Calculated properties

Within r2SCAN+U, TaCrGaO6 in P42nm, No. 102 is found to have an electric field gradient V_zz at Ga of 1.95 ×10²¹ V/m², a gallium electric field gradient (EFG) asymmetry parameter of 0.43, a Ga quadrupolar coupling magnitude of 8.04 MHz, a highest zero-field quadrupole resonance frequency of the Ga nuclei of 4.14 MHz, an electric field gradient V_zz at Cr of -8.50 ×10²¹ V/m² and a chromium electric field gradient (EFG) asymmetry parameter of 0.39.
V8NbTi3 in R3m, No. 160 was studied in r²SCAN, where its electric field gradient V_zz at Nb equals -2.19 ×10²¹ V/m², its niobium electric field gradient (EFG) asymmetry parameter equals 0.00, its Nb quadrupolar coupling magnitude equals 17.0 MHz and its highest zero-field quadrupole resonance frequency of the Nb nuclei equals 2.83 MHz.
Within r2SCAN+rVV10, Ba3Na3AsP2 in P-62m, No. 189 is found to have an electric field gradient V_zz at Na of -0.49 ×10²¹ V/m², a sodium electric field gradient (EFG) asymmetry parameter of 0.09, a Na quadrupolar coupling magnitude of 1.23 MHz, a highest zero-field quadrupole resonance frequency of the Na nuclei of 0.615 MHz, an electric field gradient V_zz at Ba of 12.3 ×10²¹ V/m² and a barium electric field gradient (EFG) asymmetry parameter of 0.08.
V2TaTe6 in C2/m, No. 12 was studied in r2SCAN+rVV10, where its electric field gradient V_zz at Ta equals -19.9 ×10²¹ V/m², its tantalum electric field gradient (EFG) asymmetry parameter equals 0.18, its Ta quadrupolar coupling magnitude equals 1529 MHz, its highest zero-field quadrupole resonance frequency of the Ta nuclei equals 327 MHz, its electric field gradient V_zz at V equals 3.92 ×10²¹ V/m² and its vanadium electric field gradient (EFG) asymmetry parameter equals 0.55.
CsGa3I8 in C2/m was studied in r2SCAN+rVV10, where its electric field gradient V_zz at Cs equals 6.35 ×10²¹ V/m², its cesium electric field gradient (EFG) asymmetry parameter equals 0.92, its Cs quadrupolar coupling magnitude equals 0.526 MHz and its highest zero-field quadrupole resonance frequency of the Cs nuclei equals 0.103 MHz.
Within r²SCAN, Sn4GaPt3Sr2 in P-4m2, No. 115 is found to have an electric field gradient V_zz at Sr of 2.20 ×10²¹ V/m², a strontium electric field gradient (EFG) asymmetry parameter of 0.96, a Sr quadrupolar coupling magnitude of 16.2 MHz, a highest zero-field quadrupole resonance frequency of the Sr nuclei of 2.49 MHz, an electric field gradient V_zz at Ga of -6.73 ×10²¹ V/m² and a gallium electric field gradient (EFG) asymmetry parameter of 0.00.
V12Zn6MgO24 in P1, No. 1 was studied in r2SCAN+U, where its electric field gradient V_zz at Mg equals -2.99 ×10²¹ V/m², its magnesium electric field gradient (EFG) asymmetry parameter equals 0.12, its Mg quadrupolar coupling magnitude equals 14.4 MHz and its highest zero-field quadrupole resonance frequency of the Mg nuclei equals 4.31 MHz.
InAg2EuS4 in I-42m, No. 121 was studied in r²SCAN, where its electric field gradient V_zz at In equals -1.92 ×10²¹ V/m², its indium electric field gradient (EFG) asymmetry parameter equals 0.00, its In quadrupolar coupling magnitude equals 35.7 MHz, its highest zero-field quadrupole resonance frequency of the In nuclei equals 5.96 MHz, its electric field gradient V_zz at S equals -8.83 ×10²¹ V/m² and its sulfur electric field gradient (EFG) asymmetry parameter equals 0.02.